* C2H7IN6 (Pna2_1, no. 33): r2SCAN+rVV10 distance to the convex hull 281 meV per atom, E_coh 3.89 eV/atom, density ρ 2.12 g/cm^3, SOC-corrected formation energy -0.018 eV/atom
* C18H46Cl2N2O2Si2 (P-1, no. 2): r2SCAN+rVV10 distance to the convex hull 122 meV per atom, E_coh 4.11 eV/atom, density ρ 1.20 g/cm^3
* Ti2O3 (Cc, no. 9): r2SCAN+U distance to the convex hull 68 meV per atom, density ρ 4.18 g/cm^3 [observed: Ti2O3 (hexagonal, R-3c): density 4.6 g/cm³ (theoretical density)]
* TbAgSe2 (I4_1md, no. 109): r²SCAN (remark: 4f levels left out) distance to the convex hull 39 meV per atom, density ρ 7.09 g/cm^3 [observed: TbAgSe2 (tetragonal, AgYbS2 type, I41md): density 7.17 g/cm³ (X-ray)]
* BiMn3(BO3)4 (C2): r2SCAN+U distance to the convex hull 24 meV per atom, density ρ 4.93 g/cm^3, SOC-corrected formation energy -2.240 eV/atom
* LaScF6 (Fm-3m, no. 225): r²SCAN distance to the convex hull 98 meV per atom, E_coh 5.94 eV/atom, density ρ 3.00 g/cm^3
* YBiNi2O6 (R3): r2SCAN+U distance to the convex hull 28 meV per atom, density ρ 7.10 g/cm^3, SOC-corrected formation energy -1.803 eV/atom
* KYGe2Br8 (P-1, no. 2): r2SCAN+rVV10 distance to the convex hull 57 meV per atom, E_coh 3.39 eV/atom, density ρ 3.77 g/cm^3
* CaC2 (I4/mmm, no. 139): r²SCAN distance to the convex hull 94 meV per atom, E_coh 5.91 eV/atom, density ρ 2.23 g/cm^3 [observed: density 2.204 g/cm³ (tetragonal, X-ray)]
* Mg14MnFeO16 (Pmmm, no. 47): r2SCAN+U distance to the convex hull 13 meV per atom, density ρ 3.86 g/cm^3
* K2LiMnH6 (P-3m1, no. 164): r²SCAN distance to the convex hull 0.0 meV per atom, E_coh 2.34 eV/atom, density ρ 1.80 g/cm^3
* TlCeIn2I6 (R3, no. 146): r2SCAN+U distance to the convex hull 39 meV per atom, density ρ 4.59 g/cm^3
* Cs2NaAg3F12 (R-3, no. 148): r²SCAN distance to the convex hull 4 meV per atom, E_coh 3.11 eV/atom, density ρ 4.43 g/cm^3
* Bi3InTe6 (R3m): r2SCAN+rVV10 distance to the convex hull 11 meV per atom, E_coh 2.83 eV/atom, density ρ 7.35 g/cm^3, SOC-corrected formation energy -0.236 eV/atom
* RbInZrBr6 (P-31c, no. 163): r2SCAN+rVV10 distance to the convex hull 65 meV per atom, E_coh 3.53 eV/atom, density ρ 3.78 g/cm^3
* gamma′-V2O5: r²SCAN distance to the convex hull 19 meV per atom, E_coh 5.82 eV/atom, density ρ 3.13 g/cm^3 [observed: V2O5 (orthorhombic, Pmmn): cohesive energy 3802 kJ/mol, or 5.629 eV per atom (atomization energy at 0 K); V2O5 (rhombic, Pmmn): density 3.357 g/cm³ (291 K)]
* Ca3Ni3PdO8 (R-3m, no. 166): r2SCAN+U distance to the convex hull 40 meV per atom, density ρ 5.03 g/cm^3
* SrIr4In2Ge4 (I-42m, no. 121): r²SCAN distance to the convex hull 0.0 meV per atom, E_coh 5.15 eV/atom, density ρ 10.81 g/cm^3, SOC-corrected formation energy -0.527 eV/atom
* CsTl2CdCl5 (I4/mcm, no. 140): r2SCAN+rVV10 distance to the convex hull 29 meV per atom, E_coh 3.03 eV/atom, density ρ 5.13 g/cm^3, SOC-corrected formation energy -1.505 eV/atom
* FeSnWO6 (C2/c, no. 15): r2SCAN+U distance to the convex hull 100 meV per atom, density ρ 7.44 g/cm^3
* C13H12Cl2N2OZn (P-1, no. 2): r2SCAN+rVV10 distance to the convex hull 217 meV per atom, E_coh 4.88 eV/atom, density ρ 1.70 g/cm^3
* Li2NpSnBr8 (P-1): r2SCAN+rVV10 distance to the convex hull 62 meV per atom, E_coh 3.39 eV/atom, density ρ 4.51 g/cm^3, SOC-corrected formation energy -1.428 eV/atom
* Nd4Cu2O7 (C2/m): r²SCAN (remark: 4f levels left out) distance to the convex hull 38 meV per atom, density ρ 7.04 g/cm^3
* K3PuV2O8 (C2/m, no. 12): r2SCAN+U distance to the convex hull 8 meV per atom, density ρ 4.17 g/cm^3
* Cs3Bi2I3Cl6 (P-3m1, no. 164): r2SCAN+rVV10 distance to the convex hull 63 meV per atom, E_coh 2.91 eV/atom, density ρ 4.20 g/cm^3, SOC-corrected formation energy -1.447 eV/atom
* BaAc2TiN4 (Cmcm, no. 63): r²SCAN distance to the convex hull 50 meV per atom, E_coh 5.47 eV/atom, density ρ 7.28 g/cm^3, SOC-corrected formation energy -1.360 eV/atom
* BaPb2SnS4 (Imma, no. 74): r2SCAN+rVV10 distance to the convex hull 73 meV per atom, E_coh 4.05 eV/atom, density ρ 6.06 g/cm^3, SOC-corrected formation energy -0.964 eV/atom
* Li3Cr2PuSe6 (C2/m, no. 12): r²SCAN distance to the convex hull 34 meV per atom, E_coh 3.81 eV/atom, density ρ 5.74 g/cm^3, SOC-corrected formation energy -1.289 eV/atom
* K2HfSb2O6 (P-3m1, no. 164): r2SCAN+rVV10 distance to the convex hull 46 meV per atom, E_coh 5.08 eV/atom, density ρ 4.84 g/cm^3, SOC-corrected formation energy -2.235 eV/atom
* PbSe (I4/mmm, no. 139): r2SCAN+rVV10 distance to the convex hull 93 meV per atom, E_coh 3.48 eV/atom, density ρ 7.69 g/cm^3, SOC-corrected formation energy -0.483 eV/atom [observed: PbSe (Fm-3m): cohesive energy 523 kJ/mol (heats of formation), formation enthalpy -102.9 kJ/mol (298 K); PbSe (clausthalite, Fm-3m): density 8.269 g/cm³ (X-ray)]
* ordered W0.75Mo0.25Se0.5S1.5 (P3m1, no. 156): r2SCAN+rVV10 distance to the convex hull 26 meV per atom, E_coh 5.44 eV/atom, density ρ 7.38 g/cm^3, SOC-corrected formation energy -0.831 eV/atom
* PmCu3S3 (R-3, no. 148): r²SCAN (remark: 4f levels left out) distance to the convex hull 16 meV per atom, density ρ 5.65 g/cm^3